tetragonal Zr2TaGe2 (P4/mbm) by r2SCAN meta-GGA → unit cell volume (Z = 2) 183.6 Å³
Tl4Sr8PdNb10WO40 (Pm) by r²SCANh → unit-cell volume 926.1 Å³, number of formula units Z 1, volume per atom 14.47 Å³
monoclinic CrIrNi (P21/m) by r2SCAN meta-GGA → unit cell volume 71.96 Å³, number of atoms in the cell 6
rhombohedral Pb3HgZnS5 (R3m) by GGA-PBEsol → conventional cell volume (hexagonal axes) 856.1 Å³, number of formula units Z 3, volume per atom 28.54 Å³